r²SCAN+rVV10 gives Cs3PmAc2Te6 (#12) a unit cell volume (Z = 2) of 1054 Å³ and a volume per atom of 43.91 Å³.
r²SCAN gives La2YPo3 (#164) a unit cell volume (6 atoms) of 209.9 Å³ and a volume per atom of 34.99 Å³.
r²SCAN predicts that Zr5SeO7 (#160) has a unit cell volume (hexagonal axes, 39 atoms) of 553.9 Å³.
PET-OMAD-S (machine-learned potential) predicts that Sc8Au6InSn (#12) has a unit cell volume of 625.9 Å³, a number of formula units Z of 2 and a volume per atom of 19.56 Å³.
GGA-PBEsol gives Ca2LaCu4Ga2 (#12) a unit cell volume of 351.1 Å³, a number of formula units Z of 2 and a volume per atom of 19.50 Å³.
revPBE predicts that Zn4S3Te (#8) has a unit cell volume of 368.3 Å³ and a number of formula units Z of 2.
r²SCAN+D3(BJ)-ATM predicts that Ga2ZnGeO6 (R3) has a unit cell volume (hexagonal axes, 30 atoms) of 290.1 Å³.
r²SCAN gives NaCl-type InP a unit cell volume of 165.9 Å³ and a number of atoms in the cell of 8.
HSEsol predicts that Be3Se2S (#36) has a unit cell volume of 379.9 Å³, a number of atoms in the cell of 24 and a volume per atom of 15.83 Å³.
r²SCAN gives Ac2Ni2In (#65) a unit cell volume (Z = 2) of 256.1 Å³ and a volume per atom of 25.61 Å³.
GGA-PBE predicts that HfZr3O8 (Pm) has a unit cell volume (12 atoms) of 256.8 Å³ and a volume per atom of 21.40 Å³.
MACE-MPA-0 (machine-learned potential) predicts that V5Ru2Fe (#139) has a unit cell volume (Z = 2) of 209.7 Å³ and a volume per atom of 13.11 Å³.
BLYP gives KBaB5O9 (#14) a unit cell volume of 859.5 Å³ and a number of atoms in the cell of 64.
GGA-PBEsol predicts that ordered Ba0.5Sr0.5Bi3 (#123) has a unit cell volume (8 atoms) of 255.1 Å³ and a volume per atom of 31.89 Å³.
r²SCAN+D3(BJ) predicts that ordered W0.5Mo0.5S0.5Se1.5 (#31) has a unit cell volume of 238.4 Å³, a number of atoms in the cell of 12 and a volume per atom of 19.86 Å³.
rev-vdW-DF2 predicts that Tl3TaS2 (#160) has a unit cell volume (hexagonal axes, Z = 3) of 439.7 Å³.